First-principles data

- PrCuPb (P63/mmc, hexagonal): DFT (r2SCAN) wavelength (dip in reflectance) 460 nm, reflectance (dip in reflectance) 38 %
- Y5Ru4Cu (P4/mmm): DFT (r2SCAN) wavelength (dip in reflectance) 410 nm, reflectance (dip in reflectance) 36 %
- Sr2Pd6AlP (R-3m): DFT (r2SCAN) wavelength (dip in reflectance) 460 nm, reflectance (dip in reflectance) 48 %
- ThS (Fm-3m): DFT (r2SCAN) wavelength (dip in reflectance) 400 nm, reflectance (dip in reflectance) 18 %
- Ba3Pt2 (P-3m1, trigonal): DFT (r2SCAN) wavelength (dip in reflectance) 620 nm, reflectance (dip in reflectance) 22 %
- BaCu3Al2 (Cmcm, orthorhombic): DFT (r2SCAN) wavelength (dip in reflectance) 460 nm, reflectance (dip in reflectance) 49 %
- Mg2AgIn (P4/mmm, tetragonal): DFT (r2SCAN) wavelength (dip in reflectance) 620 nm, reflectance (dip in reflectance) 81 %
- Ba2Mg3In4Al (P-4m2): DFT (r2SCAN) wavelength (dip in reflectance) 690 nm, reflectance (dip in reflectance) 49 %
- MoPd2Pt (I4/mmm, tetragonal): DFT (r2SCAN) wavelength (dip in reflectance) 740 nm, reflectance (dip in reflectance) 64 %
- Mg2NiIn2 (Ibam, orthorhombic): DFT (r2SCAN) wavelength (dip in reflectance) 550 nm, reflectance (dip in reflectance) 61 %
- Sr3NiFe2O9 (P-3m1): r2SCAN+U wavelength (dip in reflectance) 600 nm, reflectance (dip in reflectance) 20 %
- Sr2AgAu (P21/m, monoclinic): DFT (r2SCAN) wavelength (dip in reflectance) 460 nm, reflectance (dip in reflectance) 46 %